First-principles data

Cu₆GeMoS₈ (No. 186) by r2SCAN -> electrons per atom (filled shells, Cu 3d) 9.7, band centre from the valence band top (filled shells, Cu 3d) -2.34 eV, electrons per atom (filled shells, Ge 4s) 1.3, band centre from the valence band top (filled shells, Ge 4s) -10.53 eV, electrons per atom (filled shells, Ge 4p) 2.1, electrons per atom (filled shells, Mo 4d) 5.2
In₂Pd₈As (No. 71) by r2SCAN -> electrons per atom (filled shells, Pd 4d) 9.3, band centre from the Fermi level (filled shells, Pd 4d) -2.79 eV, electrons per atom (filled shells, In 5s) 1.1, band centre from the Fermi level (filled shells, In 5s) -6.26 eV, electrons per atom (filled shells, In 5p) 2.0, band centre from the Fermi level (filled shells, In 5p) -3.53 eV
ZnRh₆V (No. 123) by r2SCAN -> electrons per atom (filled shells, V 3d) 3.7, band centre from the Fermi level (filled shells, V 3d) -2.40 eV, electrons per atom (filled shells, Rh 4d) 8.3, band centre from the Fermi level (filled shells, Rh 4d) -2.87 eV, electrons per atom (filled shells, Zn 3d) 10, band centre from the Fermi level (filled shells, Zn 3d) -7.06 eV
Rh₂ScY (No. 123) by r2SCAN -> electrons per atom (filled shells, Y 4d) 2.1, band centre from the Fermi level (filled shells, Y 4d) -2.80 eV, electrons per atom (filled shells, Sc 3d) 1.7, band centre from the Fermi level (filled shells, Sc 3d) -2.46 eV, electrons per atom (filled shells, Rh 4d) 8.4, band centre from the Fermi level (filled shells, Rh 4d) -2.69 eV